Hf₆FeGe₂ [P6̄2m] by DFT (r2SCAN) → ΔE_hull 66 meV per atom, cohesive energy 6.08 eV per atom, D(E_F) 0.79 per eV per atom, bare linear specific-heat coefficient γ_b 16.74 mJ/(mol K²), volumetric mass density 12.29 g cm⁻³, energy of formation including the spin-orbit interaction -0.460 eV per atom
Co₃CuNi [Cm] by PBEsol+DMFT → Sommerfeld constant 111.45 mJ/(mol K²)
Sc₆Ni₅Sn [Cmmm] by DFT (r2SCAN) → ΔE_hull 79 meV per atom, cohesive energy 4.68 eV per atom, D(E_F) 0.69 per eV per atom, bare linear specific-heat coefficient γ_b 19.6 mJ/(mol K²), volumetric mass density 5.63 g cm⁻³, energy of formation including the spin-orbit interaction -0.454 eV per atom
CuGaTiSe₃ [Cmcm] by DFT (r2SCAN) → ΔE_hull 168 meV per atom, cohesive energy 3.88 eV per atom, D(E_F) 0.07 per eV per atom, bare linear specific-heat coefficient γ_b 1.02 mJ/(mol K²), volumetric mass density 5.68 g cm⁻³
Gd6FeBi2 [P-62m] by r2SCAN+rVV10 → ΔE_hull 0.0 meV per atom, cohesive energy 4.54 eV per atom, D(E_F) 0.63 per eV per atom, bare linear specific-heat coefficient γ_b 13.41 mJ/(mol K²), volumetric mass density 9.15 g cm⁻³, energy of formation including the spin-orbit interaction -0.556 eV per atom
La2MnZrS6 [P21/c] by DFT (r2SCAN) → constant-volume heat capacity (Cv, 50 K) 67 J/(mol K), constant-volume heat capacity (Cv, 100 K) 147 J/(mol K), constant-volume heat capacity (Cv, 200 K) 213 J/(mol K), constant-volume heat capacity (Cv, 298 K) 231 J/(mol K), constant-volume heat capacity (Cv, 600 K) 245 J/(mol K), constant-volume heat capacity (Cv, 1000 K) 248 J/(mol K)
Mg₄Ir₂GaSi [P6̄m2] by DFT (r2SCAN) → ΔE_hull 17 meV per atom, cohesive energy 4.13 eV per atom, D(E_F) 0.49 per eV per atom, bare linear specific-heat coefficient γ_b 9.28 mJ/(mol K²), volumetric mass density 7.06 g cm⁻³, energy of formation including the spin-orbit interaction -0.550 eV per atom
Nb₅Si₃ [I4/mcm] by PBEsol+DMFT → Sommerfeld constant 8.216 mJ/(mol K²)
BaCaSn₃ [Cmce] by DFT (r2SCAN) → ΔE_hull 12 meV per atom, cohesive energy 3.49 eV per atom, D(E_F) 0.13 per eV per atom, bare linear specific-heat coefficient γ_b 1.50 mJ/(mol K²), volumetric mass density 5.34 g cm⁻³, energy of formation including the spin-orbit interaction -0.707 eV per atom
GaVO₄ [Pc] by a learned potential, harmonic, on a structure that the potential relaxed and DFT didn't → upper-to-lower edge frequency ratio of the lowest phonon band gap (machine-learning potential, 1 if no gap) 1.12, zero-point energy from a machine-learned potential 76.6 meV per atom, vibrational entropy at 298 K by a learned potential 129.0 J/(mol K)
La4Ge3 [I-43d] by DFT (r2SCAN) → vibrational entropy S_vib at T = 50 K 49.0 J/(mol K), vibrational entropy S_vib at T = 100 K 130.2 J/(mol K), vibrational entropy S_vib at T = 200 K 238.7 J/(mol K), vibrational entropy S_vib at T = 298 K 305.9 J/(mol K), vibrational entropy S_vib at T = 600 K 426.3 J/(mol K), vibrational entropy S_vib at T = 1000 K 515.2 J/(mol K)
NbZnGa₂ [P4/mmm] by DFT (r2SCAN) → ΔE_hull 95 meV per atom, cohesive energy 3.63 eV per atom, D(E_F) 0.41 per eV per atom, bare linear specific-heat coefficient γ_b 3.92 mJ/(mol K²), volumetric mass density 8.06 g cm⁻³